First-principles data

When RbPTeO5 in P-1, No. 2 is calculated with DFT-r2SCAN, the P–O nearest-neighbor distance is 1.49 Å, the Te–O nearest-neighbor distance is 1.89 Å and the Rb–O nearest-neighbor distance is 2.78 Å. We ran DFT-r2SCAN on Ga2Si2O7 in C2/m and found that its Si–O nearest-neighbor distance is 1.59 Å and its Ga–O nearest-neighbor distance is 1.92 Å. We ran DFT-r2SCAN on Pt2AuZn3 in P4/mmm, No. 123 and found that its Pt–Zn nearest-neighbor distance is 2.64 Å and its Au–Zn nearest-neighbor distance is 2.80 Å. When C14H10Cl2N4 in C2/c is calculated with r2SCAN+rVV10, the H–N nearest-neighbor distance is 1.02 Å, the C–H nearest-neighbor distance is 1.08 Å, the C–N nearest-neighbor distance is 1.28 Å, the shortest C–C bond length is 1.39 Å and the C–Cl nearest-neighbor distance is 1.74 Å. We ran r2SCAN+U on CoP4O12 in P21, No. 4 and found that its P–O nearest-neighbor distance is 1.48 Å and its Co–O nearest-neighbor distance is 1.92 Å. When RbTl2TaTe4 in I222 is calculated with r2SCAN+rVV10, the Ta–Te nearest-neighbor distance is 2.61 Å, the Tl–Te nearest-neighbor distance is 3.19 Å and the Rb–Te nearest-neighbor distance is 3.87 Å. When Ca2Cu2Zn in C2/c is calculated with DFT-r2SCAN, the Cu–Zn nearest-neighbor distance is 2.54 Å and the Ca–Cu nearest-neighbor distance is 3.02 Å. When Na3Ca3GaSb4 in P63mc, No. 186 is calculated with r2SCAN+rVV10, the Ga–Sb nearest-neighbor distance is 2.65 Å, the Na–Sb nearest-neighbor distance is 3.00 Å and the Ca–Sb nearest-neighbor distance is 3.23 Å. When K2IrBr2F4 in C2/m, No. 12 is calculated with DFT-r2SCAN, the Ir–F nearest-neighbor distance is 1.94 Å, the Ir–Br nearest-neighbor distance is 2.49 Å and the K–F nearest-neighbor distance is 2.73 Å. When Sc3HfZn2 in P4/mmm, No. 123 is calculated with DFT-r2SCAN, the Sc–Zn nearest-neighbor distance is 2.87 Å and the Sc–Hf nearest-neighbor distance is 3.20 Å. When KThF5 in C2/c, No. 15 is calculated with DFT-r2SCAN, the Th–F nearest-neighbor distance is 2.22 Å and the K–F nearest-neighbor distance is 2.74 Å. We ran DFT-r2SCAN on Pd2Sn in P63/mmc and found that its Pd–Sn nearest-neighbor distance is 2.61 Å and its shortest Pd–Pd bond length is 2.84 Å.